DFT results

CaVO2H [P4/mmm] / PBEsol+DMFT / electronic specific heat coefficient: 27.785 mJ/(mol K²)
LaRh2Bi [R-3m] / r²SCAN / E above hull: 111 meV atom⁻¹ / atomization energy per atom: 4.84 eV atom⁻¹ / electronic density of states at the Fermi level N(EF): 0.70 per eV per atom / bare Sommerfeld coefficient: 6.60 mJ/(mol K²) / density: 10.25 g/cm³ / ΔHf (incl. SOC): -0.534 eV atom⁻¹
Mg3MnS4 [P2/c] / r²SCAN / vibrational entropy at 50 K: 10.4 J/(mol K) / vibrational entropy at 100 K: 52.8 J/(mol K) / vibrational entropy at 200 K: 145.6 J/(mol K) / vibrational entropy at 298 K: 215.2 J/(mol K) / vibrational entropy at 600 K: 347.2 J/(mol K) / vibrational entropy at 1000 K: 448.0 J/(mol K)
La6GeSb2Te3 [C2/m] / r²SCAN+rVV10 / E above hull: 6 meV atom⁻¹ / atomization energy per atom: 5.20 eV atom⁻¹ / electronic density of states at the Fermi level N(EF): 0.38 per eV per atom / bare Sommerfeld coefficient: 10.8 mJ/(mol K²) / density: 6.29 g/cm³ / ΔHf (incl. SOC): -1.658 eV atom⁻¹
Y2FeSn4 [Amm2], double counting: fixed, bands: r2scan, kelvin: 600 / r²SCAN+DMFT at 600 K with a fixed double counting / magnetic-ion contribution to the states at the poorer edge of the DMFT gap (0 if there is no gap or a wide band sets it): 0.00 % / electronic heat capacity coefficient by DMFT: 26.6 mJ/(mol K²)
Ba5SrPd [Immm] / r²SCAN / E above hull: 48 meV atom⁻¹ / atomization energy per atom: 2.47 eV atom⁻¹ / electronic density of states at the Fermi level N(EF): 0.76 per eV per atom / bare Sommerfeld coefficient: 12.46 mJ/(mol K²) / density: 3.66 g/cm³
Ta2Mo3W [Cmmm] / PBEsol+DMFT / electronic specific heat coefficient: 7.044 mJ/(mol K²)
La6MgGa [I4/mmm] / r²SCAN / E above hull: 33 meV atom⁻¹ / atomization energy per atom: 3.71 eV atom⁻¹ / electronic density of states at the Fermi level N(EF): 0.82 per eV per atom / bare Sommerfeld coefficient: 15.36 mJ/(mol K²) / density: 5.69 g/cm³
CaNbP [P4/nmm] / PBEsol+DMFT / electronic specific heat coefficient: 7.173 mJ/(mol K²)
RuCo4AlSi4 [Amm2] / PBEsol+DMFT / electronic specific heat coefficient: 36.88 mJ/(mol K²)
MgNi3Ge2 [P63/mmc] / r²SCAN / E above hull: 38 meV atom⁻¹ / atomization energy per atom: 4.20 eV atom⁻¹ / electronic density of states at the Fermi level N(EF): 0.44 per eV per atom / bare Sommerfeld coefficient: 6.24 mJ/(mol K²) / density: 7.32 g/cm³
Ca3NiZn [C2/m] / r²SCAN / E above hull: 61 meV atom⁻¹ / atomization energy per atom: 2.57 eV atom⁻¹ / electronic density of states at the Fermi level N(EF): 0.65 per eV per atom / bare Sommerfeld coefficient: 7.60 mJ/(mol K²) / density: 3.06 g/cm³
Au5GaBi [P4/mmm] / r²SCAN / E above hull: 100 meV atom⁻¹ / atomization energy per atom: 3.15 eV atom⁻¹ / electronic density of states at the Fermi level N(EF): 0.35 per eV per atom / bare Sommerfeld coefficient: 5.88 mJ/(mol K²) / density: 14.8 g/cm³ / ΔHf (incl. SOC): 0.050 eV atom⁻¹
GdTcSi [P4/nmm] / r²SCAN / E above hull: 39 meV atom⁻¹ / atomization energy per atom: 5.59 eV atom⁻¹ / electronic density of states at the Fermi level N(EF): 0.51 per eV per atom / bare Sommerfeld coefficient: 3.63 mJ/(mol K²) / density: 7.77 g/cm³
Ag2MnAlSe4 [I-4] / r²SCAN+rVV10 / E above hull: 58 meV atom⁻¹ / atomization energy per atom: 3.61 eV atom⁻¹ / electronic density of states at the Fermi level N(EF): 0.41 per eV per atom / bare Sommerfeld coefficient: 7.76 mJ/(mol K²) / density: 5.19 g/cm³
amorphous Si67La19Al14 oxide / r²SCAN+rVV10 (remark: a learned potential made the glass) / S_vib(300 K): 1.97 k_B per atom / zero-point energy: 93.6 meV atom⁻¹